DFT results

Q: What does DFT (r2SCAN) give for As<sub>2</sub>PPt<sub>4</sub>Sr<sub>2</sub> in I-4m2 (remark: the magnetic order is undecided)?
A: The magnetic moment per formula unit is 0.00 μB.

Task: estimate the DFT (r2SCAN) result for tetragonal CuIn2AsSe2 in I-4m2.
Answer: net moment 0.00 μB/formula unit

Q: What does r2SCAN+rVV10 give for magnesium metaphosphate in C2/c?
A: The magnetic moment per formula unit is 0.00 μB.

Task: estimate the HSEsol result for monoclinic sodium nickel oxide.
Answer: net moment 1.0 μB/formula unit

Task: estimate the MVS result for MnPd5 in Cmmm.
Answer: total spin moment 5.48 μB/formula unit

Task: estimate the r2SCAN+rVV10 result for SSeSn<sub>2</sub> in Pmc2<sub>1</sub>.
Answer: magnetic moment per formula unit 0.00 μB

Task: estimate the DFT (r2SCAN) result for LaPa3As4 in Pm-3m.
Answer: net magnetic moment 0.74 μB per formula unit

Task: estimate the DFT (r2SCAN) result for Sr4FeAlO8 in P4/mmm.
Answer: net moment per formula unit 4.14 μB